Computed values

## TbFe2B2 in I4/mmm
DFT-r2SCAN results
ρλ along the worst axis: 25.4 ×10⁻¹⁶ Ω m²

## Ti3Pd4Cu2 in C2/c
DFT-r2SCAN results
ρλ along the worst axis: 46.8 ×10⁻¹⁶ Ω m²

## Ti4Ta2Zn3C3 in C2/c
DFT-r2SCAN results
ρλ along the worst axis: 40.5 ×10⁻¹⁶ Ω m²

## AlInY3 in Cmcm
DFT-r2SCAN results
ρλ along the worst axis: 56.1 ×10⁻¹⁶ Ω m²
current spin polarisation P: -7 %

## Mn8MoNb3 in P1
DFT-r2SCAN results
ρλ along the worst axis: 49.1 ×10⁻¹⁶ Ω m²

## Mg3Cu8In in P3m1
DFT-r2SCAN results
ρλ along the worst axis: 17.8 ×10⁻¹⁶ Ω m²

## N2PdTi4 in Cmcm
DFT-r2SCAN results
ρλ along the worst axis: 33.0 ×10⁻¹⁶ Ω m²

## BCoRe in Pnma
DFT-r2SCAN results
ρλ along the worst axis: 23.6 ×10⁻¹⁶ Ω m²

## Ca3MgN2 in C2/m
r²SCAN+rVV10 results
ρλ along the worst axis: 232 ×10⁻¹⁶ Ω m²